Simulation summary

Crystal & Symmetry & Functional & Remark & Result \\
\hline
Cu₂V₆O₁₅ (copper vanadium oxide) & P1̄ & r2SCAN & - & unit cell volume (Z = 1) 265.9 Å³ \\
HfWN₂ (hafnium tungsten nitride) & Ama2 & PET-MAD-S 1.6 (machine-learned potential) & - & conventional cell volume (Z = 8) 347.4 Å³; volume per atom 10.86 Å³ \\
quaternary Heusler MnCoNiSn & - & HSE06 & - & cell volume V (Z = 4) 225.6 Å³ \\
PbVO₃Cl & Pnma & PBE+D3 & - & cell volume V (24 atoms) 385.4 Å³ \\
InBiSe2 & P4/mmm & optPBE-vdW & - & volume of the unit cell (4 atoms) 114.1 Å³; volume per atom 28.51 Å³ \\
HfZr2ZnP & Cmc21 & rVV10+SOC & doubtful: it relaxed to a cell whose proportions differ from the given one's by over 8% & volume of the unit cell 403.9 Å³; number of atoms in the cell 20; volume per atom 20.20 Å³ \\
BaCu₂Mn₂S₄ (barium copper manganese sulfide) & P2/m & r2SCAN & - & unit cell volume 197.8 Å³; number of atoms in the cell 9 \\
SnGeSSe & R3m & PET-OMAD-S (machine-learned potential) & - & unit-cell volume (hexagonal axes) 273.7 Å³; number of formula units Z 3; volume per atom 22.81 Å³ \\
LaRuMnSi2 & C2 & MACE-MPA-0 (machine-learned potential) & - & volume of the conventional unit cell (30 atoms) 534.1 Å³; volume per atom 17.80 Å³ \\
NaNO₃ & R32 & r2SCAN & - & volume of the conventional unit cell (hexagonal axes) 187.5 Å³; number of formula units Z 3; volume per atom 12.50 Å³ \\
Li₃Ag₂AuF₆ (lithium silver gold fluoride) & C2/m & HSE06 & - & volume of the unit cell (Z = 2) 297.5 Å³; volume per atom 12.40 Å³ \\
NaBiTe₂ (sodium bismuth telluride) & R3m & PET-OMAD-S (machine-learned potential) & - & volume of the unit cell (hexagonal axes, 12 atoms) 472.0 Å³ \\